Task: estimate the r2SCAN result for Ca3Zn4Si2 [No. 12].
Answer: energy above the convex hull 25 meV per atom, cohesive energy per atom 2.82 eV atom⁻¹, electronic density of states at the Fermi level N(E_F) 0.30 per eV per atom, γ_bare 6.30 mJ/(mol K²) and ρ 3.85 g/cm³

Q: What does r2SCAN give for PrCuAl3 [No. 107]?
A: The energy above the convex hull is 0.0 meV per atom, the electronic density of states at the Fermi level N(E_F) is 0.25 per eV per atom, the γ_bare is 2.90 mJ/(mol K²) and the ρ is 4.96 g/cm³.